| Formula | Space group | Method | Remark | Result |
|---|---|---|---|---|
| GaScO3 | R-3, #148 | r2SCAN | - | density 5.08 g/cm³; energy above competing phases 56 meV/atom; cohesive energy 5.99 eV/atom |
| non-crystalline Hf15.5Al11.3Si8.5O64.8 | - | r2SCAN+rVV10 | a learned potential made the glass | density 5.792 g/cm³; Young's modulus 115.052 GPa; mean coordination of the cations 5.118; mean bond length 1.929 Å; formation energy -3.345 eV/atom |
| La2GaO2 | I4/mmm | r2SCAN | - | density 5.576 g/cm³; mean distance to the nearest neighbour 2.619 Å; lattice constant a 4.060 Å; lattice constant c 13.71 Å; mean distance from the Ga site to its 20 nearest neighbours 3.855 Å |
| VNiF6 | R-3, #148 | r2SCAN | - | density 3.91 g/cm³; energy above competing phases -23 meV/atom; cohesive energy 4.64 eV/atom |
| PdTb2Ge2 | C2/m, #12 | r2SCAN | - | density 9.04 g/cm³; energy above competing phases 18 meV/atom; states at Fermi level 0.46 per eV per atom |
| CuPd23Sb12Te12 | R3, #146 | r2SCAN | - | density 8.97 g/cm³; energy above competing phases 11 meV/atom; cohesive energy 3.63 eV/atom; states at Fermi level 0.44 per eV per atom |
| Ca2AgNi2As3O12 | C2/c, #15 | r2SCAN+U | - | density 4.83 g/cm³; energy above competing phases -6 meV/atom |
| La3In5O12 | Ia-3d | r2SCAN+rVV10 | - | density 6.64 g/cm³; energy above competing phases 58 meV/atom; cohesive energy 5.57 eV/atom |
| In2Pb2Bi2Te | R-3m | r2SCAN | - | density 8.56 g/cm³; energy above competing phases 102 meV/atom; states at Fermi level 0.50 per eV per atom |
| VTi | P4/nmm, #129 | r2SCAN | - | density 5.18 g/cm³ |
| half-Heusler AlLiSi | - | r2SCAN | - | density 1.99 g/cm³; energy above competing phases -102 meV/atom; cohesive energy 3.54 eV/atom |
| Na4FeOsW2O12 | P-1 | r2SCAN+U | - | density 6.71 g/cm³; energy above competing phases 44 meV/atom |
| ZrCoZn | Imma | r2SCAN | - | density 7.80 g/cm³; energy above competing phases 75 meV/atom; cohesive energy 4.20 eV/atom; states at Fermi level 0.66 per eV per atom |
| BiGeSe4 | P21/c, #14 | r2SCAN+rVV10 | - | density 5.59 g/cm³; energy above competing phases 41 meV/atom; cohesive energy 3.19 eV/atom |
| Ge2Ta2O9 | R-3c, #167 | r2SCAN | - | density 7.78 g/cm³; energy above competing phases 37 meV/atom; cohesive energy 6.25 eV/atom |
| Li3SiTe3 | P-3, #147 | r2SCAN+rVV10 | - | density 3.82 g/cm³; cohesive energy 3.15 eV/atom |